Zr3Al3C5 (space group P6_3/mmc, No. 194); r2SCAN; unit cell volume (22 atoms): 268.2 Å³; volume per atom: 12.19 Å³
D019 trititanium aluminide; MACE-MPA-0 (machine-learned potential); unit cell volume (8 atoms): 132.8 Å³
Pu2Pt2In (space group P4/mbm, No. 127); PBEsol (remark: not the ground state); unit cell volume: 215.1 Å³; number of atoms in the cell: 10; volume per atom: 21.51 Å³
PtSSe (space group R-3m); rVV10; unit cell volume (hexagonal axes): 379.4 Å³; number of atoms in the cell: 18; volume per atom: 21.08 Å³
cesium cadmium triiodide (space group C2/m, No. 12); HSE06; unit cell volume: 1183 Å³; number of atoms in the cell: 20
Ca2LaPt2PdGa3 (space group Amm2, No. 38); r2SCAN+SOC; unit cell volume: 367.7 Å³; number of atoms in the cell: 18
Ta3Ni4 (space group I4/mmm); PET-OMat-S (machine-learned potential); unit cell volume (14 atoms): 195.5 Å³
Mg5Ag2Sb4 (space group P-42m, No. 111); r2SCAN; unit cell volume (11 atoms): 290.7 Å³; volume per atom: 26.43 Å³
Ta2N (space group P63/mmc); HSEsol; unit cell volume: 78.55 Å³; number of atoms in the cell: 6
C3H3P7S3 (space group P-1, No. 2); rVV10; unit cell volume: 564.8 Å³; number of atoms in the cell: 32
MgCdH2O2F2 (space group Pm); SevenNet-0 (machine-learned potential); unit cell volume: 84.76 Å³; number of formula units Z: 1
Ba2HfZrP4 (space group P2/m, No. 10); BEEF-vdW; unit cell volume: 198.5 Å³; number of formula units Z: 1